Computed values

r2SCAN meta-GGA run on Nb5N6 in P63/mcm, no. 193, (10-10) face, terminated by half a plane of NbN2, with Nb2N2 beneath finished: γ_surf = 2.48 J m⁻²
r2SCAN meta-GGA run on ZrMn2Fe6 in I41/amd, (001) surface finished: γ_surf = 2.12 J m⁻²
r2SCAN+rVV10 run on Sc4SbTe3 in P63/mmc, (10-10) surface finished: γ_surf = 0.85 J m⁻²
r2SCAN meta-GGA run on calcium hexaboride in Pm-3m, no. 221, (111) face finished: γ_surf = 2.09 J m⁻²